When rhombohedral BaZn3Si (space group R3m) is calculated with GGA-PBEsol, the cell volume V (hexagonal axes) is 332.4 Å³ and the number of formula units Z is 3. We ran sX-LDA on HfTa3 (space group Fm-3m) and found that its unit cell volume is 284.4 Å³ and its number of formula units Z is 4.